Simulation summary

1. tetragonal ZrNi4P2(211) surface (space group P42/mnm): RPBE H adsorption energy (RPBE) -0.61 eV, DFT-RPBE CH3 adsorption energy 0.58 eV, E_ads(H) − E_ads(CH3) (RPBE) -1.19 eV
2. Rh3Te (space group I4/mmm), (001) surface: RPBE H adsorption energy (RPBE) 0.20 eV, DFT-RPBE CO adsorption energy -0.01 eV, E_ads(H) − E_ads(CO) (RPBE) 0.22 eV
3. tetragonal HfNi2Si2(103) surface (space group I4/mmm): RPBE H adsorption energy (RPBE) -0.07 eV